Simulation summary

## Al3 Au4 (I4/mmm)
r2SCAN results
plasma energy: 4.8 eV
root mean square Fermi speed: 1.05 ×10⁶ m/s
states of both spins at Fermi level: 0.13 per eV per atom
electron phonon coupling lambda: 0.32
transport electron phonon coupling: 0.36
phonon energy below which half of the transport coupling lies: 5.1 meV

## Nb1 Pd1 Si1 (Pnma)
r2SCAN results
plasma energy: 2.8 eV
root mean square Fermi speed: 0.29 ×10⁶ m/s
states of both spins at Fermi level: 0.57 per eV per atom
electron phonon coupling lambda: 0.55
transport electron phonon coupling: 0.55
phonon energy below which half of the transport coupling lies: 17 meV

## Mg3Rh4Si (I4/mmm)
r2SCAN results
plasma energy: 5.9 eV
root mean square Fermi speed: 0.76 ×10⁶ m/s
states of both spins at Fermi level: 0.32 per eV per atom
electron phonon coupling lambda: 0.15
transport electron phonon coupling: 0.15
phonon energy below which half of the transport coupling lies: 18 meV

## Ca1 La1 Sn2 (Amm2)
r2SCAN results
plasma energy: 2.5 eV
root mean square Fermi speed: 0.32 ×10⁶ m/s
states of both spins at Fermi level: 0.70 per eV per atom
electron phonon coupling lambda: 0.46
transport electron phonon coupling: 0.48
phonon energy below which half of the transport coupling lies: 12 meV

## Ti4As3 (I-43d)
r2SCAN results
plasma energy: 2.6 eV
root mean square Fermi speed: 0.23 ×10⁶ m/s
states of both spins at Fermi level: 0.81 per eV per atom
electron phonon coupling lambda: 0.77
transport electron phonon coupling: 0.76
phonon energy below which half of the transport coupling lies: 21 meV

## Ba3Ti2O6 (I4/mmm)
r2SCAN results
plasma energy: 2.2 eV
root mean square Fermi speed: 0.36 ×10⁶ m/s
coupling weighted logarithmic mean phonon energy: 26 meV
coupling weighted root mean square phonon energy: 33 meV
lambda times mean square phonon energy: 330 meV²
phonon energy below which half of lambda lies: 27 meV

## As1 Pd5 Y1 (P4/mmm)
r2SCAN results
plasma energy (a): 3.1 eV
plasma energy (c): 3.4 eV

## Rh2Sb (Pnma)
PBEsol + SOC results
plasma energy: 2.5 eV
root mean square Fermi speed: 0.24 ×10⁶ m/s
coupling weighted logarithmic mean phonon energy: 13 meV
coupling weighted root mean square phonon energy: 16 meV
lambda times mean square phonon energy: 84 meV²
phonon energy below which half of lambda lies: 14 meV

## Al1 In2 Sc3 (P4/mmm)
PBEsol results
plasma energy (carriers by spin, each): 2.4 eV
states at Fermi level (carriers by spin, each): 0.29 per eV per atom
electron phonon coupling lambda (carriers by spin, each): 0.26
transport electron phonon coupling (carriers by spin, each): 0.28